Compound; Space group; Theory; Result
Al₂Ta₄CN; P3̄m1; TPSS; "unit-cell volume 112.5 Å³; number of formula units Z 1; volume per atom 14.06 Å³"
nickeline (NiAs); P63/mmc; PET-OMat-S (machine-learned potential); "unit-cell volume (4 atoms) 57.48 Å³; volume per atom 14.37 Å³"